Computed values

PBEsol predicts that Sc4 Zn1 (space group No. 139) has a volume of 21.6 Å³/atom. r2SCAN gives the (10-11) Fe6 Si1 surface (space group No. 166) (terminated by a half layer of Si over Fe) a work function of 4.26 eV. LDA gives Ag2 Al3 (space group No. 139) (in the Cu2Al3 lattice) a density of states within about 0.2 eV of the Fermi level of 0.360 states/eV per atom. r2SCAN+U predicts that molybdenum trifluoride (space group No. 167) (300 K) has a frequency below which heat is carried in 100 nm grains (50%) of 74 cm-1 and a frequency below which heat is carried in 100 nm grains (90%) of 270 cm-1. rSCAN gives Ag1 Al1 Sc1 Zn1 (space group No. 216) a density of states within about 0.2 eV of the Fermi level of 0.285 states/eV per atom and a mean Fermi velocity of 8.438 10⁵ m/s. r2SCAN+rVV10 predicts that As1 O4 P1 (space group No. 62) (300 K) has a cubic forces at classical thermal displacements percent of harmonic of 13, a four phonon percent of heat carrying phonons scattering of 14 and a tunnelling percent of conductivity of 7. r2SCAN+rVV10 gives In1 Se2 Ta4 Te6 (space group No. 44) a mean Bader basin volume (In) of 22.7 Å³, a mean Bader basin volume (Ta) of 16.0 Å³, a mean Bader basin volume (Te) of 33.7 Å³ and a mean Bader basin volume (Se) of 29.1 Å³. r2SCAN predicts that Ni9Cu2Ga (space group P4/mmm) has a permittivity at 633 nm (ε1) of -10 and a permittivity at 633 nm (ε2) of 18. HSEsol gives infinite-layer SrCuO2 (space group P4/mmm) a lowest optical phonon at the zone centre (negative if imaginary) of 158.4 cm⁻¹. As measured, LiFePO4 (Pnma) has an ordered moment of 3.8 μB (olivine, for Fe, neutron diffraction). rev-vdW-DF2 gives LiFePO4 (space group Pnma) a spin moment of Fe of 3.29 μB. r2SCAN+rVV10 shifted to the HSE06 gap gives C11H15BF2 (space group No. 2) a refractive index at long wavelengths of 1.71, an electronic permittivity of 2.94, a refractive index at 589 nm of 1.75, a birefringence at long wavelengths of 0.257, a birefringence at 589 nm of 0.297 and a Abbe number of 25. r2SCAN with HSE06 band edges predicts that the point defect C_Sb in B1 Ca3 O3 Sb1 (space group No. 194) (under the most favorable growth conditions for the defect) has a formation energy with Fermi level in mid gap of 4.94 eV. r2SCAN gives As1 Mo2 P1 (space group No. 44) an elastic constant (C11) of 356 GPa, an elastic constant (C12) of 150 GPa, an elastic constant (C13) of 160 GPa, an elastic constant (C22) of 373 GPa, an elastic constant (C23) of 138 GPa and an elastic constant (C33) of 291 GPa. PBEsol gives Ag2 Cu2 Mg1 Sr1 (space group No. 164) (in the SrMgCu2Zn2 lattice) a lowest optical phonon at the zone centre (negative if imaginary) of 55.52 cm⁻¹. r2SCAN+rVV10 gives the 121Sb Mössbauer resonance in Ra2 Sb2 Zn1 (space group No. 72) an isomer shift against InSb (Sb) of 0.95 mm/s, a quadrupole coupling (Sb) of 6.22 mm/s, a field gradient Vzz (Sb) of -14.2 ×10²¹ V/m² and a field gradient's asymmetry (Sb) of 0.09. r2SCAN predicts that LaIrSi2 (space group Cmcm) has an elastic constant (C44) of 61.9 GPa, an elastic constant (C55) of 39.5 GPa and an elastic constant (C66) of 66.0 GPa. r2SCAN gives the (010) Ga2 Rh1 Sc1 surface (space group No. 63) (terminated by Sc over 2 Ga) an outer atoms move out from slab middle (Sc) of -0.31 Å. r2SCAN+rVV10 gives In1 Sb3 (space group No. 63) a states at Fermi level with spin-orbit coupling of 0.39 per eV per atom. HSE12s gives Li3Ga (space group Fm-3m) a lowest optical phonon at the zone centre (negative if imaginary) of 204.2 cm⁻¹. r2SCAN predicts that SrY3Pt8 (space group P3m1) has an absorption of a small sphere in water (400 to 700 nm) of 14 μm²/μm³ and an absorption of a small sphere in water (700 to 1350 nm) of 4.7 μm²/μm³. r2SCAN gives Co2 Ir1 Nb1 (space group No. 63) a formation energy of -0.28 eV/atom. r2SCAN gives O6 Rb2 Sr2 U1 (space group No. 12) an electrons per atom (filled shells, O 2p) of 4.9 and a band centre from the valence band top (filled shells, O 2p) of -1.37 eV. r2SCAN predicts that barium zinc fluoride (space group No. 14) has a density of 5.24 g/cm³, an energy above competing phases of 35 meV/atom and a cohesive energy of 4.55 eV/atom. PET-OMat-S (machine-learned potential) gives Ta3 W5 (space group No. 229) a lowest optical phonon at the zone centre (negative if imaginary) of 131.6 cm⁻¹. r2SCAN+rVV10 predicts that MgTc2O8 (space group P-3m1) has an electron mass (in the ab plane) of 4.5 m_e and an electron mass (along c) of 3.8 m_e. r2SCAN+U predicts that Bi3 O32 V16 (space group No. 1) has an energy above hull of 13 meV/atom, a density of 5.57 g/cm³ and a formation energy with spin-orbit coupling of -2.326 eV/atom. r2SCAN+U gives Fe2(HPO3)3 (space group P63/m) (at 600 K) a median speed (heat carriers along the worst direction) of 1.6 km/s. r2SCAN+SOC predicts that free carriers (electrons) in Ir1 Sc1 Si1 (space group No. 62) (remark: The undoped crystal's own electrons and holes change the coefficient by 10 μV/K or more up to 10²¹ per cm³ at 300 K, up to 10²¹ at 600 K and up to 10²¹ at 900 K, and the second set's often at heavier doping and lower temperature too. Those values hang on the overlap, and on giving electrons and holes the same relaxation time. HSE06 gives these bands no gap) has a Seebeck coefficient at 900 K (doping 1e+18 per cm³) of -11 μV/K, a Seebeck coefficient at 900 K (doping 1e+19 per cm³) of -12 μV/K, a Seebeck coefficient at 900 K (doping 1e+20 per cm³) of -12 μV/K and a Seebeck coefficient at 900 K (doping 1e+21 per cm³) of -20 μV/K. r2SCAN+U shifted to the HSE06 gap gives Ac1 Fe2 O6 Tl1 (space group No. 44) a refractive index at long wavelengths of 2.42, an electronic permittivity of 5.85, a refractive index at 589 nm of 2.63, a birefringence at long wavelengths of 0.090, a birefringence at 589 nm of 0.089 and an onset of direct absorption at 1 per μm of 2.45 eV. r2SCAN+rVV10 gives C18H18Br2N2 (space group No. 14) a distance to the next valence band of 0.00 eV. r2SCAN predicts that Ca1 Pd6 Sn4 (space group No. 187) has an electrons per atom (filled shells, Pd 4d) of 9.4, a band centre from the Fermi level (filled shells, Pd 4d) of -3.38 eV, an electrons per atom (filled shells, Sn 5s) of 1.4, a band centre from the Fermi level (filled shells, Sn 5s) of -7.93 eV, an electrons per atom (filled shells, Sn 5p) of 2.8 and a band centre from the Fermi level (filled shells, Sn 5p) of -3.51 eV. r2SCAN predicts that RbNiVS3 (space group P21/m) has a magnetisation of 0.023 T and a spin polarisation at Fermi level of 74 %.